Calculated properties

[r2SCAN] CaGaAlSe2S2 (P21): avg. distance from S to its 2 NNs = 2.288 Å, avg. distance from Se to its 2 NNs = 2.404 Å